Simulation summary

Crystal & Space group & Theory & Remark & Formation energy [eV per atom] \\
\hline
Al3 C1 Ni8 & P422 & LDA & doubtful: it includes the strain energy of another functional's geometry & -0.06 \\
Au1 Mn1 Zr2 & P4/mmm & r2SCAN & - & -0.32 \\